1. Li$_{2}$CdSn (space group F-43m): r2SCAN + spin-orbit coupling (remark: The undoped crystal's own electrons and holes change the coefficient by 10 μV/K or more up to 10²⁰ per cm³ at 300 K, up to 10²⁰ at 600 K and up to 10²⁰ at 900 K, and the second set's often at heavier doping and lower temperature too. Those values hang on the overlap, and on giving electrons and holes the same relaxation time. r2SCAN can close a real gap. HSE06 gives these bands no gap) σ/τ (undoped, 300 K) 17 ×10¹⁸ per Ω m s, σ/τ (undoped, 600 K) 24 ×10¹⁸ per Ω m s, σ/τ (undoped, 900 K) 34 ×10¹⁸ per Ω m s
2. CaCu$_{2}$O$_{4}$ (space group I4$_{1}$/a): r2SCAN + spin-orbit coupling (remark: The undoped crystal's own electrons and holes change the coefficient by 10 μV/K or more up to 10¹⁸ per cm³ at 600 K and up to 10¹⁹ at 900 K, and the second set's often at heavier doping and lower temperature too. Those values, of which some even have their sign reversed, hang on the gap, and on giving electrons and holes the same relaxation time. r2SCAN usually makes a gap too narrow; The holes are so heavy that they may hop rather than move in bands, which the calculation assumes) ratio of a-axis electrical conductivity to relaxation time at 600 K without doping 0.0016 ×10¹⁸ per Ω m s, ratio of a-axis electrical conductivity to relaxation time at 900 K without doping 0.050 ×10¹⁸ per Ω m s, conductivity-to-relaxation-time ratio (undoped, c direction, 600 K) 0.00084 ×10¹⁸ per Ω m s, conductivity-to-relaxation-time ratio (undoped, c direction, 900 K) 0.032 ×10¹⁸ per Ω m s
3. AgInF$_{4}$ (space group P2$_{1}$/c): r2SCAN + spin-orbit coupling (remark: The undoped crystal's own electrons and holes change the coefficient by 10 μV/K or more up to 10¹⁸ per cm³ at 900 K, and the second set's often at heavier doping and lower temperature too. Those values hang on the gap, and on giving electrons and holes the same relaxation time. r2SCAN usually makes a gap too narrow. HSE06 gives these bands a gap of 2.61 eV; The holes are so heavy that they may hop rather than move in bands, which the calculation assumes) σ/τ (undoped, best-conducting axis, 900 K) 0.010 ×10¹⁸ per Ω m s, undoped conductivity-to-relaxation-time ratio in the second most conductive principal direction at 900 K 0.010 ×10¹⁸ per Ω m s, σ/τ (no doping, third principal direction, T = 900 K) 0.0092 ×10¹⁸ per Ω m s
4. Sr$_{2}$Ca$_{3}$P$_{4}$ (space group P2$_{1}$/c): r2SCAN + spin-orbit coupling (remark: The undoped crystal's own electrons and holes change the coefficient by 10 μV/K or more up to 10¹⁹ per cm³ at 900 K, and the second set's often at heavier doping and lower temperature too. Those values hang on the gap, and on giving electrons and holes the same relaxation time. r2SCAN usually makes a gap too narrow. HSE06 gives these bands a gap of 1.53 eV) σ/τ (undoped, best-conducting axis, 600 K) 0.00079 ×10¹⁸ per Ω m s, σ/τ (undoped, best-conducting axis, 900 K) 0.046 ×10¹⁸ per Ω m s, undoped conductivity-to-relaxation-time ratio in the second most conductive principal direction at 600 K 0.00051 ×10¹⁸ per Ω m s, undoped conductivity-to-relaxation-time ratio in the second most conductive principal direction at 900 K 0.031 ×10¹⁸ per Ω m s, σ/τ (no doping, third principal direction, T = 600 K) 0.00024 ×10¹⁸ per Ω m s, σ/τ (no doping, third principal direction, T = 900 K) 0.012 ×10¹⁸ per Ω m s
5. kermesite (Sb$_{2}$OS$_{2}$): HSE06 + spin-orbit coupling σ/τ (undoped, best-conducting axis, 900 K) 0.00021 ×10¹⁸ per Ω m s, undoped conductivity-to-relaxation-time ratio in the second most conductive principal direction at 900 K 4.2e-05 ×10¹⁸ per Ω m s, σ/τ (no doping, third principal direction, T = 900 K) 6.3e-06 ×10¹⁸ per Ω m s
6. β-MgAgSb: r2SCAN + spin-orbit coupling (remark: The undoped crystal's own electrons and holes change the coefficient by 10 μV/K or more up to 10²¹ per cm³ at 300 K, up to 10²¹ at 600 K and up to 10²¹ at 900 K, and the second set's often at heavier doping and lower temperature too. Those values hang on the overlap, and on giving electrons and holes the same relaxation time. r2SCAN can close a real gap. HSE06 gives these bands no gap) ratio of a-axis electrical conductivity to relaxation time at 300 K without doping 91 ×10¹⁸ per Ω m s, ratio of a-axis electrical conductivity to relaxation time at 600 K without doping 93 ×10¹⁸ per Ω m s, ratio of a-axis electrical conductivity to relaxation time at 900 K without doping 96 ×10¹⁸ per Ω m s, conductivity-to-relaxation-time ratio (undoped, c direction, 300 K) 71 ×10¹⁸ per Ω m s, conductivity-to-relaxation-time ratio (undoped, c direction, 600 K) 72 ×10¹⁸ per Ω m s, conductivity-to-relaxation-time ratio (undoped, c direction, 900 K) 74 ×10¹⁸ per Ω m s
7. marcasite-type RuAs$_{2}$ (space group Pnnm): r2SCAN + spin-orbit coupling (remark: The undoped crystal's own electrons and holes change the coefficient by 10 μV/K or more up to 10¹⁸ per cm³ at 600 K and up to 10²⁰ at 900 K, and the second set's often at heavier doping and lower temperature too. Those values hang on the gap, and on giving electrons and holes the same relaxation time. r2SCAN usually makes a gap too narrow. HSE06 gives these bands a gap of 0.97 eV) ratio of a-axis electrical conductivity to relaxation time at 300 K without doping 6.2e-05 ×10¹⁸ per Ω m s, ratio of a-axis electrical conductivity to relaxation time at 600 K without doping 0.056 ×10¹⁸ per Ω m s, ratio of a-axis electrical conductivity to relaxation time at 900 K without doping 0.68 ×10¹⁸ per Ω m s, undoped electrical conductivity over relaxation time along the b axis at 300 K 3.6e-05 ×10¹⁸ per Ω m s, undoped electrical conductivity over relaxation time along the b axis at 600 K 0.033 ×10¹⁸ per Ω m s, undoped electrical conductivity over relaxation time along the b axis at 900 K 0.47 ×10¹⁸ per Ω m s
8. BaAu2Te2 (space group I41/amd): HSE06 + spin-orbit coupling ratio of a-axis electrical conductivity to relaxation time at 900 K without doping 0.00020 ×10¹⁸ per Ω m s, conductivity-to-relaxation-time ratio (undoped, c direction, 900 K) 0.00025 ×10¹⁸ per Ω m s
9. hexagonal diamond Si: HSE06 + spin-orbit coupling σ/τ (undoped, 600 K) 0.00076 ×10¹⁸ per Ω m s, σ/τ (undoped, 900 K) 0.033 ×10¹⁸ per Ω m s
10. BiZnO$_{2}$F (space group P4mm): r2SCAN + spin-orbit coupling ratio of a-axis electrical conductivity to relaxation time at 900 K without doping 0.0026 ×10¹⁸ per Ω m s, conductivity-to-relaxation-time ratio (undoped, c direction, 900 K) 0.0013 ×10¹⁸ per Ω m s
11. CdSiAsP (space group Cc): HSE06 + spin-orbit coupling σ/τ (undoped, best-conducting axis, 900 K) 6.8e-05 ×10¹⁸ per Ω m s, undoped conductivity-to-relaxation-time ratio in the second most conductive principal direction at 900 K 6.1e-05 ×10¹⁸ per Ω m s, σ/τ (no doping, third principal direction, T = 900 K) 4.8e-05 ×10¹⁸ per Ω m s
12. TmP (space group Fm-3m): r2SCAN + spin-orbit coupling (remark: The undoped crystal's own electrons and holes change the coefficient by 10 μV/K or more up to 10²¹ per cm³ at 300 K, up to 10²¹ at 600 K and up to 10²¹ at 900 K, and the second set's often at heavier doping and lower temperature too. Those values, of which some even have their sign reversed, hang on the overlap, and on giving electrons and holes the same relaxation time. r2SCAN can close a real gap. In the DFT code and without spin-orbit coupling, HSE06 gives these bands no gap) σ/τ (undoped, 300 K) 83 ×10¹⁸ per Ω m s, σ/τ (undoped, 600 K) 85 ×10¹⁸ per Ω m s, σ/τ (undoped, 900 K) 88 ×10¹⁸ per Ω m s